At the LAK level, TaTiSi4 (Amm2, orthorhombic) (at the lattice parameters of ZrTiSi4) shows a DOS near E_F (about ±0.2 eV) of 0.462 states/eV per atom.
According to v2-sregTM, Au3InAl(0 1 0) surface (P2_1/m, monoclinic) (d_slab = 4.3 Å) has a DOS near E_F (about ±0.2 eV) of 0.474 states/eV per atom.
At the HSE06+D3(BJ) level, Hf2TiTe6 (P-3m1, trigonal) (+1% equibiaxial strain in (0001)) shows a DOS near E_F (about ±0.2 eV) of 0.230 states/eV per atom, a total energy per atom referenced to zero strain of 1.738 meV per atom and a mean biaxial stress (tension positive) of 0.994 GPa.
According to r²SCAN-L, Ta4Mo3 (P6/mmm, hexagonal) has a DOS near E_F (about ±0.2 eV) of 0.932 states/eV per atom.
According to DFT-PBEsol, TaNi6Sn (P4/mmm, tetragonal) (+1% equibiaxial strain in (110)) has a DOS near E_F (about ±0.2 eV) of 0.591 states/eV per atom, a total energy per atom referenced to zero strain of 3.014 meV per atom and a mean biaxial stress (tension positive) of 3.831 GPa.
At the DFT (LDA) level, AgSn2Te3 (Immm) shows a DOS near E_F (about ±0.2 eV) of 0.409 states/eV per atom.
At the DFT-PBEsol level, NbAuPd (Cmme, orthorhombic) (remark: doubtful: it relaxed to a cell whose proportions differ from the given one's by over 8%) shows a DOS near E_F (about ±0.2 eV) of 0.657 states/eV per atom, a VRH shear modulus G of 46.55 GPa, an E_Hill of 129.4 GPa, a Poisson's ratio (Voigt–Reuss–Hill average) of 0.390, a polycrystalline longitudinal elastic wave velocity v_l of 4.366 km s⁻¹ and a transverse acoustic velocity v_T in polycrystalline form of 1.857 km s⁻¹.
According to DFT-PBEsol, InCuSb2 (Cmmm, orthorhombic) has a DOS near E_F (about ±0.2 eV) of 0.453 states/eV per atom, a direction-averaged Drude plasma frequency of 6.817 eV and a (ρλ)_avg over directions of 10.94 10⁻¹⁶ Ω m².